DFT results

Q: What does r2SCAN+SOC give for mobile holes (h⁺) in tetragonal strontium tin oxide in #140?
A: The Seebeck coefficient (1e+18 cm⁻³ doping, 900 K) is 838 uV/K, the Seebeck coefficient (1e+19 cm⁻³ doping, 900 K) is 640 uV/K, the Seebeck coefficient (1e+20 cm⁻³ doping, 900 K) is 441 uV/K and the Seebeck coefficient (1e+21 cm⁻³ doping, 900 K) is 243 uV/K.

Task: estimate the r²SCAN result for CaIn in #221.
Answer: incompressibility 38 GPa

Task: estimate the HSE result for TaNb₂ in #65 (remark: doubtful: it includes the strain energy of another functional's geometry).
Answer: ΔEf 0.0 eV atom⁻¹

Task: estimate the r2SCAN+rVV10 result for the (100) surface of pyrite-type PtP2 in Pa-3.
Answer: specific surface energy 1.9 J/m^2

Q: What does HSE give for Cs2CdPb in Cmcm?
A: The calculated largest energy gap near the Fermi level is 0.542 eV and the calculated electronic gap between occupied and empty levels is 0.542 eV.

Q: What does r²SCAN give for AgInGeO₄ in #82?
A: The rate of change of the band gap with pressure is -49.0 meV/GPa, the calculated derivative of the band gap with respect to ln V is 2.80 eV, the calculated volume deformation potential of the minimum direct band gap is 1.46 eV and the B is 57.2 GPa.

Q: What does r²SCAN give for the CuZn₃O(PO₄)₂ (111̄) surface in #12 (top layer O, then O (out of ZnO), Zn (out of ZnO) and P)?
A: The outward relaxation of surface O atoms relative to the slab center is 0.02 Å.

Task: estimate the r2SCAN shifted to the HSE06 gap+SOC result for K₂YbMgP₂ in #115.
Answer: calculated E_onset − Eg 0.02 eV, direct optical absorption onset E_onset at 10 μm⁻¹ 1.39 eV, direct absorption coefficient at 589 nm 20 per μm and limiting efficiency of a 0.5-micrometre-thick solar cell based on the direct absorption spectrum 32.1 %

Task: estimate the r²SCAN result for MgIrZnSi in #164.
Answer: orbital-resolved DOS at EF for Ir 5d (eV⁻¹ per Ir atom) 0.21, orbital-resolved DOS at EF for Zn 3d (eV⁻¹ per Zn atom) 0.007 and orbital-resolved DOS at EF for Si 3p (eV⁻¹ per Si atom) 0.25

Q: What does optB88-vdW give for Pd₂Ni₄ZnCd₅ in #139?
A: The calculated band gap Eg is 0.0 eV.

Q: What does r²SCAN give for CuU₃O₁₀ in #2?
A: The single-axis rms displacement u_rms (Cu, 0 K) is 0.043 Å, the single-axis rms displacement u_rms (U, 0 K) is 0.027 Å and the single-axis rms displacement u_rms (O, 0 K) is 0.064 Å.

Task: estimate the r2SCAN+rVV10 shifted to the HSE06 gap result for Rb₂CeAcTe₄ in #10.
Answer: n(0) 2.22, ion-clamped dielectric constant 4.94, optical constant n at 589 nm 2.35, static electronic birefringence 0.109, optical birefringence at 589 nm 0.146 and direct optical absorption onset E_onset at 1 μm⁻¹ 3.36 eV

Task: estimate the r²SCAN result for La₃PdZn₃ in #44.
Answer: Pd–Zn nearest-neighbor distance 2.62 Å, distance between nearest zinc atoms 2.65 Å, La–Pd nearest-neighbor distance 3.03 Å and La–Zn nearest-neighbor distance 3.13 Å

Q: What does r2SCAN+rVV10 with HSE06 band edges give for lead on the bismuth site in BiInS₃ in #11 (under the most favorable growth conditions for the defect)?
A: The defect formation energy of the -1 charge state for EF at the valence band edge is 1.32 eV.

Task: estimate the r2SCAN+rVV10 result for monolayer h-BN on Ti(11-20).
Answer: work per unit area to rigidly separate the interface 1.254 J/m^2, monolayer–substrate separation 2.20 Å, contact work function 3.313 eV and vacuum level shift on adding the 2D layer -0.314 eV

Q: What does GGA-PBEsol give for tetragonal LaVO4 in I41/amd?
A: The elastic tensor component C33 is 297.1 GPa, the elastic tensor component C44 is 34.35 GPa, the isotropic Poisson ratio (VRH) is 0.364, the aggregate compressional wave velocity VP is 5.879 km s⁻¹, the shear sound speed (polycrystalline) is 2.720 km s⁻¹ and the Debye temperature from elastic constants is 370.5 K.